At the r2SCAN+rVV10 level, Si38B37H25 glass (mass density 2.259 g cm⁻³) (remark: a learned potential made the glass) shows a pressure in the simulation cell of 6.3 GPa.
At the r2SCAN+rVV10 level, amorphous B73N27 at 2.450 g/cm³ (remark: a learned potential made the glass) shows a pressure in the simulation cell of -3.1 GPa.